First-principles data

Within DFT-r2SCAN, Ca5Ga3 [I4/mcm] is found to have an a-axis thermal pressure coefficient at 300 K of 1.7 MPa/K, a thermal pressure coefficient along the b axis at 300 K of 1.7 MPa/K and a thermal pressure coefficient along the c axis at 300 K of 1.8 MPa/K.
Ag₂Ca₃Ba₂ [C2/m] was studied in DFT-r2SCAN, where its formation energy equals -0.2 eV atom⁻¹.
Al₂AgBa [R-3m] was studied in DFT-r2SCAN, where its calculated band gap Eg equals 0.0 eV.
an Au₃Zr electrode on amorphous Al₂O₃ was studied in DFT-r2SCAN (remark: a learned potential made the glass; this method failed a lab check: effective work function on HfO₂), where its effective workfunction Φ_eff equals 4.333 eV.
IrCs₂Cl₂F₄ [I4/mmm] was studied in r2SCAN+rVV10, where its E_hull equals 5 meV atom⁻¹, its cohesive energy equals 3.87 eV atom⁻¹, its crystallographic density Dx equals 5.06 g/cc and its formation energy per atom including spin-orbit coupling equals -2.182 eV atom⁻¹.
Within rVV10, SnTe₂ [I4/mmm] is found to have a density of states within about 0.2 eV of the Fermi energy of 0.622 states/eV per atom.
Tl₅LaPo₄ [C2/m] was studied in r2SCAN+rVV10, where its E_hull equals 65 meV atom⁻¹, its cohesive energy equals 3.11 eV atom⁻¹, its crystallographic density Dx equals 8.56 g/cc and its formation energy per atom including spin-orbit coupling equals -0.448 eV atom⁻¹.
the ZrZn₂/β-Ga₂O₃ (-201) interface was studied in DFT-r2SCAN, where its γ_int equals -2.32 J m⁻².